DFT results

derived from r2SCAN and from the RPA on formation and cohesion (on r2SCAN's orbitals) run on PbHfS3 (Pnma) finished: RPA formation energy minus that of the density functional = 0.043 eV/atom